Simulation summary

Mg2Zn3S2SeTe2 in Cm / PBEsol+D3(BJ) / unit cell volume: 487.1 Å³ / number of formula units Z: 2 / volume per atom: 24.35 Å³
WNaS4 in P2, no. 3 / r2SCAN+rVV10 / unit cell volume (Z = 4): 535.7 Å³ / volume per atom: 22.32 Å³
ScSbO4 in Pnc2 / r²SCAN / unit cell volume: 139.2 Å³ / number of atoms in the cell: 12 / volume per atom: 11.60 Å³
Ti3GeO8 in Cmmm / PBE / unit cell volume (Z = 2): 251.1 Å³
GaMoO3 in C2/c, no. 15 / r²SCAN (remark: not the ground state) / unit cell volume (40 atoms): 517.9 Å³
Co9MoTa2 in R3m, no. 160 / PBEsol / unit cell volume (hexagonal axes, Z = 3): 409.1 Å³
Nb4Ni3PtSi8 in I-42m / r²SCAN / unit cell volume (Z = 2): 451.3 Å³ / volume per atom: 14.10 Å³
BiScSe in P4/nmm / r²SCAN / unit cell volume: 154.0 Å³ / number of formula units Z: 2
Pu2HgBr6 in C2/m, no. 12 / r2SCAN+rVV10 / unit cell volume: 699.1 Å³ / number of formula units Z: 2 / volume per atom: 38.84 Å³
Mo4WNb in Cmmm, no. 65 / r²SCAN / unit cell volume (12 atoms): 192.1 Å³ / volume per atom: 16.01 Å³
Zn2CuMo in P4/mmm, no. 123 / r2SCAN+SOC / unit cell volume: 53.94 Å³ / number of atoms in the cell: 4 / volume per atom: 13.48 Å³
Fe5Na3O9 in C2/c, no. 15 / HSE06 / unit cell volume (68 atoms): 858.8 Å³
Pt3PdMn4 in I4/mmm, no. 139 / r²SCAN / unit cell volume: 234.9 Å³ / number of formula units Z: 2
CN in P-6m2, no. 187 / PET-OMAD-S (machine-learned potential) / unit cell volume: 12.40 Å³ / number of formula units Z: 1
Pd2PtLi in Cmmm, no. 65 / PET-OMAD-S (machine-learned potential) / unit cell volume: 111.0 Å³ / number of atoms in the cell: 8
AlTaHfC in P-6m2, no. 187 / PBEsol / unit cell volume (Z = 2): 120.3 Å³ / volume per atom: 15.04 Å³
NdSiO in C2/m, no. 12 / PBEsol (remark: not the ground state) / unit cell volume (Z = 4): 217.8 Å³
Au2TlKI4 in I222, no. 23 / HSE06 / unit cell volume (Z = 2): 671.5 Å³
Fe2Sr2NaN3 in C2/c, no. 15 / PET-OMat-S (machine-learned potential) / unit cell volume (32 atoms): 519.8 Å³
MoZr3N4 in Cmmm, no. 65 / PBEsol / unit cell volume (Z = 2): 180.3 Å³ / volume per atom: 11.27 Å³
trirutile Ta2MgO6 / PBEsol / unit cell volume: 205.8 Å³ / number of atoms in the cell: 18
Cs4Au2BiP in Amm2 / HSE06 / unit cell volume (Z = 2): 651.1 Å³
PbAuY in P63/mmc, no. 194 / HSE06 / unit cell volume: 147.0 Å³ / number of atoms in the cell: 6
MoWRh4Cu2 in Cmmm / r2SCAN+SOC / unit cell volume: 217.9 Å³ / number of formula units Z: 2 / volume per atom: 13.62 Å³